Simulation summary

* CrVO4-type indium phosphate, In self-interstitial: r2SCAN with HSE06 band edges (remark: further charges may be stable) charge-state transition level (+/3+) referenced to the VBM 3.06 eV, charge-state transition level (+/3+) under the CBM 1.40 eV